Sc4Rh7Ge6 (Im-3m) by r2SCAN => volume-normalized absorption cross section of a small nanosphere in water (400–700 nm) 11 μm²/μm³, volume-normalized absorption cross section of a small nanosphere in water (700–1350 nm) 3.1 μm²/μm³
Sr₂NiPdP₂ (P6̄m2) by r2SCAN => volume-normalized absorption cross section of a small nanosphere in water (400–700 nm) 34 μm²/μm³, volume-normalized absorption cross section of a small nanosphere in water (700–1350 nm) 5.4 μm²/μm³
Ba₃Pd₂Ag₇ (R3̄m) by r2SCAN => volume-normalized absorption cross section of a small nanosphere in water (400–700 nm) 28 μm²/μm³, volume-normalized absorption cross section of a small nanosphere in water (700–1350 nm) 6.5 μm²/μm³
VWCr2 (P4/mmm) by r2SCAN => volume-normalized absorption cross section of a small nanosphere in water (400–700 nm) 7.7 μm²/μm³, volume-normalized absorption cross section of a small nanosphere in water (700–1350 nm) 4.5 μm²/μm³
ScCu₄Sn (F4̄3m) by r2SCAN => volume-normalized absorption cross section of a small nanosphere in water (400–700 nm) 14 μm²/μm³, volume-normalized absorption cross section of a small nanosphere in water (700–1350 nm) 1.8 μm²/μm³
Au₈Ga (I4/mmm) by r2SCAN => volume-normalized absorption cross section of a small nanosphere in water (400–700 nm) 28 μm²/μm³, volume-normalized absorption cross section of a small nanosphere in water (700–1350 nm) 1.7 μm²/μm³
La₂Ni₂Al (Cmmm) by r2SCAN => volume-normalized absorption cross section of a small nanosphere in water (400–700 nm) 16 μm²/μm³, volume-normalized absorption cross section of a small nanosphere in water (700–1350 nm) 5.0 μm²/μm³
TiAl14 (P42/mnm) by r2SCAN => volume-normalized absorption cross section of a small nanosphere in water (400–700 nm) 5.1 μm²/μm³, volume-normalized absorption cross section of a small nanosphere in water (700–1350 nm) 1.4 μm²/μm³
Au₄Zn₃ (R3̄m) by r2SCAN => volume-normalized absorption cross section of a small nanosphere in water (400–700 nm) 17 μm²/μm³, volume-normalized absorption cross section of a small nanosphere in water (700–1350 nm) 1.1 μm²/μm³
Rh₂TiGe (I4/mmm) by r2SCAN => volume-normalized absorption cross section of a small nanosphere in water (400–700 nm) 7.2 μm²/μm³, volume-normalized absorption cross section of a small nanosphere in water (700–1350 nm) 3.5 μm²/μm³
Mg8PdSn2 (Immm) by r2SCAN => volume-normalized absorption cross section of a small nanosphere in water (400–700 nm) 9.1 μm²/μm³, volume-normalized absorption cross section of a small nanosphere in water (700–1350 nm) 3.4 μm²/μm³
YbPt₃Ga₂ (P6/mmm) by r2SCAN => volume-normalized absorption cross section of a small nanosphere in water (400–700 nm) 20 μm²/μm³, volume-normalized absorption cross section of a small nanosphere in water (700–1350 nm) 4.7 μm²/μm³
EuVF₆ (R3̄) by r2SCAN+U => volume-normalized absorption cross section of a small nanosphere in water (400–700 nm) 0.53 μm²/μm³, volume-normalized absorption cross section of a small nanosphere in water (700–1350 nm) 0.38 μm²/μm³
Nb₃AsN (Cmcm) by r2SCAN => volume-normalized absorption cross section of a small nanosphere in water (400–700 nm) 13 μm²/μm³, volume-normalized absorption cross section of a small nanosphere in water (700–1350 nm) 4.2 μm²/μm³
Au₅InGe (P4/mmm) by r2SCAN => volume-normalized absorption cross section of a small nanosphere in water (400–700 nm) 19 μm²/μm³, volume-normalized absorption cross section of a small nanosphere in water (700–1350 nm) 3.1 μm²/μm³
rock-salt InP by r2SCAN => volume-normalized absorption cross section of a small nanosphere in water (400–700 nm) 5.1 μm²/μm³, volume-normalized absorption cross section of a small nanosphere in water (700–1350 nm) 12 μm²/μm³
Sr2Pt4AuAs3 (P-4m2) by r2SCAN => volume-normalized absorption cross section of a small nanosphere in water (400–700 nm) 20 μm²/μm³, volume-normalized absorption cross section of a small nanosphere in water (700–1350 nm) 8.2 μm²/μm³
ScTiCoRh (P4mm) by r2SCAN => volume-normalized absorption cross section of a small nanosphere in water (400–700 nm) 11 μm²/μm³, volume-normalized absorption cross section of a small nanosphere in water (700–1350 nm) 6.0 μm²/μm³
Pd₂Ag₃Au (Cmmm) by r2SCAN => volume-normalized absorption cross section of a small nanosphere in water (400–700 nm) 22 μm²/μm³, volume-normalized absorption cross section of a small nanosphere in water (700–1350 nm) 6.3 μm²/μm³
MnCo₂GaC (P4/mmm) by r2SCAN => volume-normalized absorption cross section of a small nanosphere in water (400–700 nm) 13 μm²/μm³, volume-normalized absorption cross section of a small nanosphere in water (700–1350 nm) 5.0 μm²/μm³
ScPd₉Cu₂ (P4/mmm) by r2SCAN => volume-normalized absorption cross section of a small nanosphere in water (400–700 nm) 17 μm²/μm³, volume-normalized absorption cross section of a small nanosphere in water (700–1350 nm) 4.1 μm²/μm³
Ca₃Mg₂In₂ (Immm) by r2SCAN => volume-normalized absorption cross section of a small nanosphere in water (400–700 nm) 28 μm²/μm³, volume-normalized absorption cross section of a small nanosphere in water (700–1350 nm) 4.7 μm²/μm³
TbPdSb (P6₃/mmc) by r2SCAN => volume-normalized absorption cross section of a small nanosphere in water (400–700 nm) 16 μm²/μm³, volume-normalized absorption cross section of a small nanosphere in water (700–1350 nm) 3.3 μm²/μm³
LaCuGa (P63/mmc) by r2SCAN => volume-normalized absorption cross section of a small nanosphere in water (400–700 nm) 25 μm²/μm³, volume-normalized absorption cross section of a small nanosphere in water (700–1350 nm) 6.2 μm²/μm³
CaMgAu (P4/nmm) by r2SCAN => volume-normalized absorption cross section of a small nanosphere in water (400–700 nm) 30 μm²/μm³, volume-normalized absorption cross section of a small nanosphere in water (700–1350 nm) 5.2 μm²/μm³
Ca8Mg2Zn (C2/m) by r2SCAN => volume-normalized absorption cross section of a small nanosphere in water (400–700 nm) 57 μm²/μm³, volume-normalized absorption cross section of a small nanosphere in water (700–1350 nm) 5.6 μm²/μm³
NiCu₂Zn₉ (P1̄) by r2SCAN => volume-normalized absorption cross section of a small nanosphere in water (400–700 nm) 12 μm²/μm³, volume-normalized absorption cross section of a small nanosphere in water (700–1350 nm) 3.6 μm²/μm³
BaSrCuSi₃ (Fmmm) by r2SCAN => volume-normalized absorption cross section of a small nanosphere in water (400–700 nm) 10 μm²/μm³, volume-normalized absorption cross section of a small nanosphere in water (700–1350 nm) 5.7 μm²/μm³
Ca₂CuGa₆ (P3̄m1) by r2SCAN => volume-normalized absorption cross section of a small nanosphere in water (400–700 nm) 14 μm²/μm³, volume-normalized absorption cross section of a small nanosphere in water (700–1350 nm) 3.3 μm²/μm³
ScPd₁₄Te (P4/mmm) by r2SCAN => volume-normalized absorption cross section of a small nanosphere in water (400–700 nm) 16 μm²/μm³, volume-normalized absorption cross section of a small nanosphere in water (700–1350 nm) 4.2 μm²/μm³
ScMg₃Cu₈ (R3m) by r2SCAN => volume-normalized absorption cross section of a small nanosphere in water (400–700 nm) 21 μm²/μm³, volume-normalized absorption cross section of a small nanosphere in water (700–1350 nm) 3.2 μm²/μm³
La₂ZrPd₉ (P4/mmm) by r2SCAN => volume-normalized absorption cross section of a small nanosphere in water (400–700 nm) 9.0 μm²/μm³, volume-normalized absorption cross section of a small nanosphere in water (700–1350 nm) 2.9 μm²/μm³